compound & symmetry & system & method & result \\
\hline
Tl3TmU3O12 & R-3m & temperature: 300 & Boltzmann equation in r2SCAN & mean phonon thermal conductivity at 300 K calculated with the r2SCAN functional 3.14 W/m-K; lattice contribution to the thermal conductivity along the least conducting axis at 300 K, calculated by solving the BTE with the r²SCAN functional 3.07 W/m-K; max/min LTC anisotropy at 300 K (DFT-r2SCAN + BTE) 1.07; r2SCAN average phonon linewidth-to-frequency ratio at 300 K 2.6 %; off-diagonal fraction κ_OD/κ_L at 300 K (BTE, r2SCAN) 17 % \\
Ta3N5 & Cmcm & - & Boltzmann equation in r2SCAN & mean phonon thermal conductivity at 300 K calculated with the r2SCAN functional 13.7 W/m-K \\
Na₂Ta₄O₁₁ & R3̄c, rhombohedral & temperature: 300 & Boltzmann equation in r2SCAN & mean phonon thermal conductivity at 300 K calculated with the r2SCAN functional 1.9 W/m-K; lattice contribution to the thermal conductivity along the least conducting axis at 300 K, calculated by solving the BTE with the r²SCAN functional 1.56 W/m-K; max/min LTC anisotropy at 300 K (DFT-r2SCAN + BTE) 1.65; mean fractional phonon linewidth at T = 300 K from r²SCAN Boltzmann transport calculations 5.5 %; off-diagonal fraction κ_OD/κ_L at 300 K (BTE, r2SCAN) 35 % \\
Si3O4NCl & Cm & temperature: 300 & Boltzmann equation in r2SCAN & mean phonon thermal conductivity at 300 K calculated with the r2SCAN functional 15.0 W/m-K \\